DFT results

r2SCAN predicts that Sc2HfTaC4 (space group P2/m) has a resistivity–mean free path product along the worst axis of 13.1 ×10⁻¹⁶ Ω m². r2SCAN gives ScZr4Ti (space group C2/c) a resistivity–mean free path product along the worst axis of 40.1 ×10⁻¹⁶ Ω m². r2SCAN gives Sc3Ru2Ga4 (space group C2/m) a resistivity–mean free path product along the worst axis of 46.2 ×10⁻¹⁶ Ω m². r2SCAN predicts that ScNb5C5 (space group C2/m) has a resistivity–mean free path product along the worst axis of 22.8 ×10⁻¹⁶ Ω m².